Calculated properties

Calculations on arsenic(II) sulfide (AsS) [#164] with DFT (LDA) (remark: doubtful: it relaxed to a cell whose proportions differ from the given one's by over 8%) yield a cell volume V (12 atoms) of 230.2 Å³ and a volume per atom of 19.18 Å³.
With PBE+D3(BJ), we obtain for Ti3MoS8 [#187] a cell volume V (Z = 1) of 215.6 Å³.
With DFT (r2SCAN), we obtain for Sb4Se3 [R-3m] a cell volume V (hexagonal axes, 21 atoms) of 622.1 Å³ and a volume per atom of 29.63 Å³.
With r2SCAN+rVV10, we obtain for CdZnIn4Se4S4 [#6] a cell volume V of 353.5 Å³, a number of formula units Z of 1 and a volume per atom of 25.25 Å³.
Calculations on Sc2GaAlO6 [Cm] with DFT-PBEsol yield a cell volume V (20 atoms) of 219.2 Å³.
With DFT (r2SCAN), we obtain for MnAu12Zn3 [#187] a cell volume V (16 atoms) of 267.7 Å³ and a volume per atom of 16.73 Å³.
Calculations on bismuth(III) fluoride (BiF3) [#63] with MACE-MPA-0+D3(BJ) (machine-learned potential) yield a cell volume V (Z = 4) of 219.5 Å³.
Calculations on Cu2SnGeAs4 [#82] with DFT (r2SCAN) yield a cell volume V of 359.9 Å³ and a number of formula units Z of 2.
Calculations on Ta2Ru4CuNi [P4/mmm] with DFT-PBEsol yield a cell volume V (Z = 1) of 109.5 Å³ and a volume per atom of 13.68 Å³.
Calculations on KSb(BF4)F3 [#160] with r2SCAN+rVV10 yield a cell volume V (hexagonal axes) of 491.7 Å³ and a number of formula units Z of 3.
Calculations on W2RuAg [#65] with hybrid DFT (HSE06) yield a cell volume V (8 atoms) of 121.2 Å³.
Calculations on CaAu2AgZn2 [#164] with DFT (r2SCAN) yield a cell volume V (6 atoms) of 114.8 Å³ and a volume per atom of 19.13 Å³.
With r2SCAN+rVV10, we obtain for RbNa2Bi [#194] a cell volume V of 305.5 Å³, a number of atoms in the cell of 8 and a volume per atom of 38.19 Å³.
Calculations on Li2PdH4 [#139] with PET-OMat-S (machine-learned potential) yield a cell volume V (Z = 2) of 130.3 Å³.
Calculations on Hg5S4Te [#82] with DFT-PBEsol yield a cell volume V of 539.1 Å³, a number of atoms in the cell of 20 and a volume per atom of 26.95 Å³.
Calculations on TiWO5 [#107] with r2SCAN+D3(BJ) yield a cell volume V of 240.9 Å³, a number of atoms in the cell of 14 and a volume per atom of 17.20 Å³.
With DFT (r2SCAN), we obtain for K3Cu3S4 [P-6m2] a cell volume V (Z = 1) of 245.5 Å³.
Calculations on MgTi3N [Pm-3m] with DFT (r2SCAN) yield a cell volume V of 72.95 Å³ and a number of atoms in the cell of 5.
With PET-OMAD-S (machine-learned potential), we obtain for BaPtZn3 [#107] a cell volume V (10 atoms) of 207.2 Å³.
With rVV10, we obtain for C23H12F3NO6Te4 [#2] a cell volume V (98 atoms) of 1231 Å³.
With hybrid DFT (HSE06), we obtain for TaWMo4CoIr [Pmm2] a cell volume V (8 atoms) of 121.7 Å³.
With Stillinger-Weber (force field), we obtain for CdHgZn2Se4 [#82] a cell volume V of 403.5 Å³ and a number of atoms in the cell of 16.
Calculations on Sb4SeTe5 [#8] with vdW-DF-C09 yield a cell volume V of 627.4 Å³ and a number of formula units Z of 2.
With hybrid DFT (HSE06), we obtain for ZnCdHg4S2Se4 [Cm] a cell volume V of 649.6 Å³ and a number of formula units Z of 2.
With PBE+U, we obtain for NiMn(PO4)F [C2/c] a cell volume V (32 atoms) of 390.4 Å³.
With DFT (r2SCAN), we obtain for BaMg5Sb4 [#59] a cell volume V (20 atoms) of 604.2 Å³.
With DFT-PBEsol, we obtain for Ga6NSb2PAs2 [Pm] a cell volume V (12 atoms) of 263.4 Å³.
Calculations on Co3Ti2O8 [#44] with r2SCAN+rVV10 yield a cell volume V (Z = 2) of 269.6 Å³ and a volume per atom of 10.37 Å³.
With LAK, we obtain for palladium (Pd) a cell volume V (4 atoms) of 65.26 Å³.
Calculations on NbPd3Au5 [#44] with DFT-PBEsol yield a cell volume V of 290.0 Å³, a number of atoms in the cell of 18 and a volume per atom of 16.11 Å³.
With PET-OMAD-S (machine-learned potential), we obtain for fcc technetium a cell volume V of 56.32 Å³ and a number of atoms in the cell of 4.
Calculations on CdSnAs2 [R-3m] with revPBE yield a cell volume V (hexagonal axes, Z = 3) of 293.2 Å³.